{"formula": "W5Mo", "sg": "Cmmm, no. 65", "xc": "r²SCAN+rVV10", "Young's modulus (Y) [GPa]": 410}
{"formula": "a-Si0.14C0.68N0.13H0.05 (2.509 g/cc)", "xc": "r²SCAN+rVV10", "remark": "a learned potential made the glass", "Young's modulus (Y) [GPa]": 251.528, "mean number of nearest neighbours": 3.254, "average distance between bonded atoms [Å]": 1.571, "formation energy relative to the pure elements [eV/atom]": 0.231, "pressure (p) [GPa]": -0.077}
{"formula": "a-C0.88H0.12 (2.746 g/cc)", "xc": "r²SCAN+rVV10", "remark": "a learned potential made the glass", "Young's modulus (Y) [GPa]": 505.182, "mean number of nearest neighbours": 3.522, "average distance between bonded atoms [Å]": 1.502, "formation energy relative to the pure elements [eV/atom]": 0.492, "pressure (p) [GPa]": 10.393}
{"formula": "a-B65N35 (2.547 g/cc)", "xc": "r²SCAN+rVV10", "remark": "a learned potential made the glass", "Young's modulus (Y) [GPa]": 325.323, "mean number of nearest neighbours": 3.948, "average distance between bonded atoms [Å]": 1.604, "formation energy relative to the pure elements [eV/atom]": -0.542, "pressure (p) [GPa]": 1.941}